Li2PbZrSe4 [Pmm2, orthorhombic] by PET-OMat-S (machine-learned potential) -> conventional cell volume (Z = 1) 195.6 Å³, volume per atom 24.45 Å³
Pb3Ge5 [Cm, monoclinic] by PET-OMAD-S (machine-learned potential) -> conventional cell volume 445.3 Å³, number of formula units Z 2
PtIn2 [Fm-3m, cubic] by MS2 -> conventional cell volume 257.6 Å³, number of formula units Z 4, volume per atom 21.47 Å³
LiCaAlF6 [P-31c, trigonal] by revPBE -> conventional cell volume 227.3 Å³, number of atoms in the cell 18
Ho2Ge2O7 [C2/m, monoclinic] by DFT-r2SCAN -> conventional cell volume 305.8 Å³, number of formula units Z 2
Mg2Hg2SSe3 [P3m1] by DFT-HSE06 -> conventional cell volume (8 atoms) 216.1 Å³, volume per atom 27.01 Å³
Ga2O3 [Pnma, orthorhombic] by rev-vdW-DF2 -> conventional cell volume (Z = 4) 232.5 Å³, volume per atom 11.62 Å³
rock-salt CaO by DFT-PBE -> conventional cell volume 113.3 Å³, number of atoms in the cell 8, volume per atom 14.17 Å³
Al2B3N3P2 [R3m, rhombohedral] by vdW-DF2 -> conventional cell volume (hexagonal axes, 30 atoms) 342.6 Å³, volume per atom 11.42 Å³
Li4CoAl3O8 [R-3m, rhombohedral] by DFT-r2SCAN -> conventional cell volume (hexagonal axes, Z = 3) 383.0 Å³
low cristobalite (SiO2) by non-SCC DFTB (tight binding) -> conventional cell volume 162.2 Å³, number of atoms in the cell 12, volume per atom 13.52 Å³
CuZnO2 [P3m1] by DFT-PBEsol -> conventional cell volume (4 atoms) 46.11 Å³
Cs3La3S3Te2Se [Cm, monoclinic] by BEEF-vdW -> conventional cell volume 905.8 Å³, number of atoms in the cell 24, volume per atom 37.74 Å³
C3H9ClSn [P21/m] by rVV10 -> conventional cell volume (28 atoms) 319.8 Å³
orthorhombic CaCl2 [Pnnm] by DFT-PBEsol -> conventional cell volume 163.7 Å³, number of atoms in the cell 6
MgZnIn4O8 [Amm2, orthorhombic] by DFT-PBEsol -> conventional cell volume 327.0 Å³, number of formula units Z 2, volume per atom 11.68 Å³
KBa4P3 [I4/mcm, tetragonal] by r2SCAN+rVV10 -> conventional cell volume (Z = 4) 1076 Å³
Rb5AuO2Te [P4/mmm, tetragonal] by DFT-r2SCAN -> conventional cell volume (Z = 1) 305.4 Å³
Ca2Rh2As [Fdd2, orthorhombic] by DFT-r2SCAN -> conventional cell volume 830.8 Å³, number of atoms in the cell 40
Au2AgAl [P4/mmm, tetragonal] by DFT-r2SCAN -> conventional cell volume 66.72 Å³, number of formula units Z 1
GaAs [P42/mnm] by DFT-PBEsol -> conventional cell volume 191.5 Å³, number of formula units Z 4
Ba2TiSnO6 [Pmm2, orthorhombic] by DFT-PBEsol -> conventional cell volume 134.2 Å³, number of atoms in the cell 10
EuNiGe3 [I4mm, tetragonal] by DFT-PBEsol -> conventional cell volume 178.7 Å³, number of atoms in the cell 10
HfGe2 [Fddd, orthorhombic] by DFT-PBEsol -> conventional cell volume (Z = 8) 414.6 Å³, volume per atom 17.28 Å³
Y2ZrZn [P4/mmm] by DFT-r2SCAN -> conventional cell volume (Z = 1) 101.1 Å³
SrCa3O4 [C2/m, monoclinic] by DFT-PBE -> conventional cell volume 240.6 Å³, number of formula units Z 2
Sc3AlN4 [Pm-3m, cubic] by PET-OMAD-S (machine-learned potential) -> conventional cell volume (8 atoms) 84.43 Å³, volume per atom 10.55 Å³
VW2Mo3 [Cmmm, orthorhombic] by DFT-r2SCAN -> conventional cell volume (Z = 2) 183.8 Å³
AgMgNiCl6 [C2/c, monoclinic] by r2SCAN+U -> conventional cell volume (36 atoms) 774.7 Å³, volume per atom 21.52 Å³
TiPtS4 [P2/m, monoclinic] by PBE+D3(BJ) -> conventional cell volume 109.0 Å³, number of atoms in the cell 6
Ba2CaMgAl2F14 [C2/c, monoclinic] by r2SCAN+rVV10 -> conventional cell volume (Z = 4) 1011 Å³, volume per atom 12.64 Å³
Na2LiBrI2 [Cmcm, orthorhombic] by DFT-PBEsol -> conventional cell volume 680.7 Å³, number of formula units Z 4, volume per atom 28.36 Å³